DFT results

* LiMgB (P63/mmc): r2SCAN cell volume 185.6 Å³, number of atoms in the cell 12
* monoclinic Tl2PdI4 (P2_1/c): r2SCAN+rVV10 cell volume (Z = 2) 496.4 Å³, volume per atom 35.46 Å³
* fcc platinum: PBE cell volume (4 atoms) 62.44 Å³, volume per atom 15.61 Å³
* orthorhombic perovskite barium cerium oxide (Pnma): r2SCAN cell volume (Z = 4) 343.0 Å³
* hexagonal ScPtIn (P-62m): r2SCAN cell volume (Z = 3) 174.6 Å³
* cubic Cu3P (tricopper phosphide) (Pm-3m): r2SCAN cell volume (Z = 1) 81.79 Å³, volume per atom 20.45 Å³
* rhombohedral LaKSeTe (R3m): PET-OMat-S (machine-learned potential) cell volume (hexagonal axes, 12 atoms) 434.0 Å³, volume per atom 36.17 Å³
* orthorhombic Li2MgSiS4 (Pmn2_1): r2SCAN cell volume (16 atoms) 322.4 Å³, volume per atom 20.15 Å³
* orthorhombic Nb2SnC (niobium tin carbide) (Cmcm): PBEsol cell volume (Z = 4) 248.7 Å³
* trigonal K2As2SnS6 (P-3): PET-OMat-S (machine-learned potential) cell volume (Z = 1) 294.5 Å³
* ZrTaCoSi2 (I-4m2): PET-OMat-S (machine-learned potential) cell volume 158.0 Å³, number of atoms in the cell 10
* orthorhombic SnPb2SiO8 (Immm): LDA cell volume (24 atoms) 279.9 Å³
* cubic Zr2RhZn (Fm-3m): r2SCAN cell volume 289.9 Å³, number of atoms in the cell 16
* TaWAl4 (P4/mmm): RPBE cell volume (6 atoms) 97.84 Å³, volume per atom 16.31 Å³
* trigonal HgSnS (P3m1): PBEsol (remark: doubtful: it relaxed to a cell whose proportions differ from the given one's by over 8%) cell volume (3 atoms) 74.72 Å³, volume per atom 24.91 Å³
* monoclinic K2Si2O5 (dipotassium disilicate) (Cc): vdW-DF-cx cell volume 1649 Å³, number of atoms in the cell 108